compound & space group & theory & remark & total magnetic moment per formula unit [μB] \\
\hline
ZrCs$_{2}$Te$_{3}$ & Cmcm, no. 63 & HSEsol & - & 0.00 \\
LaCaSrSbO$_{6}$ & P$\bar{1}$, no. 2 & r²SCAN & - & 0.00 \\
Co$_{3}$Mn & Pmm2, no. 25 & optB86b-vdW & doubtful; another spin order may be lower & 1.63 \\
FeMnV$_{2}$ & P4/mmm, no. 123 & r²SCAN & doubtful & 0.97 \\
GeV$_{2}$Te$_{4}$ & I$\bar{4}$m2, no. 119 & GGA-PBE & another spin order may be lower & 4.01 \\
NaMnO2 & P-1 & LDA+U & - & 0.00 \\
ZnAg$_{4}$S$_{3}$ & P2$_{1}$, no. 4 & r²SCAN+rVV10 & - & 0.00 \\
Ti$_{6}$O & P$\bar{3}$1m, no. 162 & r²SCAN & - & 0.00 \\